Computed values

CdNi4O8 in R-3m by r2SCAN+U => largest spin moment within a sphere 1.67 μB
Bi6TiO8(PO4)2 in C2, CB electrons by r2SCAN+SOC => highest power factor over relaxation time (300 K) 11 ×10¹⁰ W/(m K² s), highest power factor over relaxation time (600 K) 17 ×10¹⁰ W/(m K² s), highest power factor over relaxation time (900 K) 21 ×10¹⁰ W/(m K² s)
BaW2TeO9 in P2_1 by r2SCAN => electrons per atom (filled shells, Ba 5p) 5.9, band centre from the valence band top (filled shells, Ba 5p) -10.15 eV, electrons per atom (filled shells, W 5d) 3.1, band centre from the valence band top (filled shells, W 5d) -3.92 eV, electrons per atom (filled shells, Te 5s) 1.4, band centre from the valence band top (filled shells, Te 5s) -7.77 eV
MgPt5Ge in P4/mmm, (100) facet, terminated by a half layer of MgPt2, with Pt3Ge beneath by r2SCAN => work function 4.8 eV
Tl2HfBr5Cl in I4mm by r2SCAN+rVV10 => electrons per atom (filled shells, Cl 3p) 5.4, band centre from the valence band top (filled shells, Cl 3p) -2.19 eV
Zr10NiSnSb4 in C2 by r2SCAN => lattice constant a 12.46 Å, lattice constant b 11.15 Å, lattice constant c 5.550 Å
MgGa2SiN4 in I-42m, Zn on Ga's site by r2SCAN with HSE06 band edges (remark: further charges may be stable) => unpaired electrons (charge 0) 1, unpaired electrons (charge -1) 0.00
Sr2PtGa3 in P-6m2 by r2SCAN => mean interband ε2 from 800 to 2500 nm 14
CoPt(001) on a HfS2(0001) substrate by r2SCAN+rVV10 => shortest distance across 2.24 Å, interface dipole -0.637 eV
AlWO4 in P2_1/c by r2SCAN+U => largest atomic moment 0.42 μB, magnetisation 0.00 T, lead of parallel spins over the best other order -26.1 meV per magnetic atom
Ag2HgSeI2 in Cmc2_1 by r2SCAN+rVV10 => electrons per atom (filled shells, I 5p) 5.5, band centre from the valence band top (filled shells, I 5p) -2.17 eV
LaPd7Zn5 in Imm2 by r2SCAN => formation energy -0.6 eV per atom
GeSb2Te4 in R3m by r2SCAN+rVV10 => mean Bader charge (Ge) 0.37 e, mean Bader charge (Sb) 0.57 e, mean Bader charge (Te) -0.38 e
MnPt5Zn4 in P4/mmm by r2SCAN => resistivity times mean free path along worst axis 17.6 ×10⁻¹⁶ Ω m²
HfZr2NbN4 in Pmmm by PBEsol => lowest optical phonon at the zone centre (negative if imaginary) 111.4 cm⁻¹
Hf4PtSi5 in P-1 by r2SCAN => density 10.63 g/cm³, energy above competing phases 69 meV/atom, cohesive energy 6.24 eV/atom, states at Fermi level 0.33 per eV per atom